Simulation summary

Formula  Space group  Case  Functional  Remark  Result
AgIrO₄  P-1, No. 2  -  r2SCAN meta-GGA  -  N_4d(E_F) of Ag in states/(eV·Ag atom) 0.15; N_5d(E_F) of Ir in states/(eV·Ir atom) 0.60; N_2p(E_F) of O in states/(eV·O atom) 0.21
Li₄PtHfO₆  C2, No. 5  -  r2SCAN meta-GGA  -  formation energy from the elements -2.23 eV/atom
Ag₂TeS₃  Cc, No. 9  point defect Hᵢ, growth conditions giving the lowest defect formation energy  r²SCAN with HSE06 band edges  further charges may be stable  midgap formation energy 1.19 eV
MgTi₅Co₆  Immm, No. 71  -  r²SCAN + SOC  -  spin part of the magnetisation 0.29 T
TiNbSnC  P-3m1, No. 164  -  r2SCAN meta-GGA  -  imaginary part of the interband dielectric function at 3 eV 16; imaginary part of the interband dielectric function at 5 eV 13
K₂CaUSe₄  P2/m, No. 10  -  r²SCAN+rVV10  -  mean atomic volume 29.4 Å³ per atom
CoIr₃  Pmmn, No. 59  -  r2SCAN meta-GGA  -  mean atomic volume 13.5 Å³ per atom
MnZrNbO₆  P4₂nm, No. 102  -  r²SCAN+U  -  mean atomic volume 11.8 Å³ per atom
Cs₂CdMnCl₆  Fm-3m, No. 225  -  HSE06 hybrid DFT  -  calculated E_g 3.33 eV
C₈H₆ClN₃O₂S₄  P-1, No. 2  -  r²SCAN+rVV10  -  2p orbital population per C atom (occupied states) 2.5; centroid of the occupied C 2p PDOS (E_VBM = 0) -5.49 eV; 1s orbital population per H atom (occupied states) 0.6; centroid of the occupied H 1s PDOS (E_VBM = 0) -5.32 eV; 2p orbital population per O atom (occupied states) 4.7; centroid of the occupied O 2p PDOS (E_VBM = 0) -3.46 eV
Na3BP2  P21/c  Si on B's site, in the growth that favours it most  r²SCAN with HSE06 band edges  -  formation energy E_f of the defect with charge +1 for a Fermi level at the top of the valence band 0.85 eV; formation energy E_f of the defect with charge 0 for a Fermi level at the top of the valence band 1.78 eV; formation energy E_f of the defect with charge -1 for a Fermi level at the top of the valence band 3.31 eV; formation energy E_f of the defect with charge -2 for a Fermi level at the top of the valence band 5.96 eV; formation energy E_f of the defect with charge -3 for a Fermi level at the top of the valence band 9.34 eV
CuZnRhO4  Imma  -  r2SCAN meta-GGA  may be too low, without LO-TO splitting  ω_max 645 cm^-1